DFT results

With DFT (r2SCAN), we obtain for Ti3TaFe2 [P4/mmm] an ε″ (interband, 3 eV) of 23 and an ε″ (interband, 5 eV) of 12.
With r²SCAN+rVV10, we obtain for BaCu [R3̄m, #166] an ε″ (interband, 0.5 eV) of 54, an ε″ (interband, 0.75 eV) of 33, an ε″ (interband, 1 eV) of 22, an ε″ (interband, 1.25 eV) of 17, an ε″ (interband, 1.5 eV) of 20 and an ε″ (interband, 2 eV) of 7.3.
Calculations on Sc₃P₂S [P3̄m1, #164] with DFT (r2SCAN) yield an ε″ (interband, 0.5 eV) of 32, an ε″ (interband, 0.75 eV) of 5.3, an ε″ (interband, 1 eV) of 1.9, an ε″ (interband, 1.25 eV) of 1.3, an ε″ (interband, 1.5 eV) of 3.2 and an ε″ (interband, 2 eV) of 6.8.
With DFT (r2SCAN), we obtain for Sc₂Pd₄Al₃ [Cmce, #64] an ε″ (interband, 0.5 eV) of 76, an ε″ (interband, 0.75 eV) of 51, an ε″ (interband, 1 eV) of 38, an ε″ (interband, 1.25 eV) of 29, an ε″ (interband, 1.5 eV) of 22 and an ε″ (interband, 2 eV) of 14.
Calculations on Hf₅O₂N₅ [C2/m, #12] with DFT (r2SCAN) yield an ε″ (interband, 0.5 eV) of 1.4, an ε″ (interband, 0.75 eV) of 2.0, an ε″ (interband, 1 eV) of 2.5, an ε″ (interband, 1.25 eV) of 1.8, an ε″ (interband, 1.5 eV) of 2.9 and an ε″ (interband, 2 eV) of 3.4.
Calculations on Ca2Pt2In3Ge [Cm] with DFT (r2SCAN) yield an ε″ (interband, 3 eV) of 12 and an ε″ (interband, 5 eV) of 6.2.
With r²SCAN+rVV10, we obtain for C₁₂H₂AgCl₂N₄ [P2/c, #13] an ε″ (interband, 3 eV) of 5.6 and an ε″ (interband, 5 eV) of 3.5.
Calculations on VRu2Ir [P1] with DFT (r2SCAN) yield an ε″ (interband, 0.5 eV) of 102, an ε″ (interband, 0.75 eV) of 84, an ε″ (interband, 1 eV) of 74, an ε″ (interband, 1.25 eV) of 58, an ε″ (interband, 1.5 eV) of 50 and an ε″ (interband, 2 eV) of 49.
With r²SCAN+rVV10, we obtain for CaInSe₂ [P4/mmm, #123] an ε″ (interband, 0.5 eV) of 0.00, an ε″ (interband, 0.75 eV) of 0.00, an ε″ (interband, 1 eV) of 0.00, an ε″ (interband, 1.25 eV) of 0.00, an ε″ (interband, 1.5 eV) of 0.00 and an ε″ (interband, 2 eV) of 0.00.
Calculations on Sc₈As₃Te₄S [R3̄m, #166] with DFT (r2SCAN) yield an ε″ (interband, 0.5 eV) of 24, an ε″ (interband, 0.75 eV) of 6.1, an ε″ (interband, 1 eV) of 3.2, an ε″ (interband, 1.25 eV) of 5.8, an ε″ (interband, 1.5 eV) of 12 and an ε″ (interband, 2 eV) of 8.1.
Calculations on Ba₂Zn₃ [Immm, #71] with DFT (r2SCAN) yield an ε″ (interband, 3 eV) of 11 and an ε″ (interband, 5 eV) of 3.0.
With DFT (r2SCAN), we obtain for HfTiAsP [P3̄m1, #164] an ε″ (interband, 0.5 eV) of 48, an ε″ (interband, 0.75 eV) of 42, an ε″ (interband, 1 eV) of 36, an ε″ (interband, 1.25 eV) of 30, an ε″ (interband, 1.5 eV) of 23 and an ε″ (interband, 2 eV) of 20.